Crystal	Symmetry	Functional	Result	measured
monoclinic Sr4SbI5	No. 12	r2SCAN+rVV10	shear modulus 10 GPa; Young's modulus 26 GPa	-
La2Mg3Co2Al	Cm	r²SCAN	shear modulus 29.9 GPa; Young's modulus 75.5 GPa; Poisson's ratio 0.26; mass per unit volume 4.85 g/cc; bulk modulus B 52.8 GPa; universal elastic anisotropy (AU) 1.0	-
trigonal LaScPt2Si2	No. 164	r²SCAN	shear modulus 63.0 GPa; Young's modulus 163 GPa; Poisson's ratio 0.29; mass per unit volume 9.06 g/cc; bulk modulus B 127 GPa; universal elastic anisotropy (AU) 0.39	-
rhombohedral LiTaWO6	No. 146	r2SCAN+rVV10	shear modulus 63 GPa; Young's modulus 156 GPa	-
CaAcSi2	Amm2	r²SCAN	shear modulus 38 GPa; Young's modulus 94 GPa	-
orthorhombic ScPtP	No. 62	r²SCAN	shear modulus 68.6 GPa; Young's modulus 179 GPa; Poisson's ratio 0.31; mass per unit volume 9.50 g/cc; bulk modulus B 146 GPa; universal elastic anisotropy (AU) 0.88	-
tetragonal lithium iron nitride (Li3FeN2)	No. 122	r²SCAN	shear modulus 82 GPa; Young's modulus 195 GPa	-
orthorhombic CaPtAl2	No. 63	r²SCAN	shear modulus 45.8 GPa; Young's modulus 112 GPa; Poisson's ratio 0.23; mass per unit volume 6.01 g/cc; bulk modulus B 63.4 GPa; universal elastic anisotropy (AU) 0.72	-
orthorhombic lead aluminate (PbAl2O4)	No. 40	r²SCAN	shear modulus 41 GPa; Young's modulus 105 GPa	-
monoclinic La2GeS5	No. 14	r²SCAN	shear modulus 28.6 GPa; Young's modulus 74.0 GPa; Poisson's ratio 0.29; mass per unit volume 4.41 g/cc; bulk modulus B 59.1 GPa; universal elastic anisotropy (AU) 0.30	density 4.55 g/cm³ (monoclinic, calculated from X-ray cell)
orthorhombic Ca2Rh2AsP	No. 26	r²SCAN	shear modulus 38.0 GPa; Young's modulus 100 GPa; Poisson's ratio 0.32; mass per unit volume 5.41 g/cc; bulk modulus B 85.3 GPa; universal elastic anisotropy (AU) 0.50	-
rhombohedral chromium carbodiimide (Cr2(CN2)3)	No. 167	r²SCAN	shear modulus 47.8 GPa; Young's modulus 125 GPa; Poisson's ratio 0.31; mass per unit volume 3.05 g/cc; bulk modulus B 90.2 GPa; universal elastic anisotropy (AU) 2.2	-
LiInSeS	Pna21	r2SCAN+rVV10	shear modulus 16 GPa; Young's modulus 41 GPa	-
tetragonal YCu4Al8	No. 139	r²SCAN	shear modulus 72.5 GPa; Young's modulus 179 GPa; Poisson's ratio 0.24; mass per unit volume 4.77 g/cc; bulk modulus B 114 GPa; universal elastic anisotropy (AU) 0.03	-
rhombohedral Rb2Ca3Si4Te4O24	No. 148	r2SCAN+rVV10	shear modulus 64 GPa; Young's modulus 160 GPa	-
tetragonal NdCoSi3	No. 107	r²SCAN	shear modulus 76.6 GPa; Young's modulus 191 GPa	-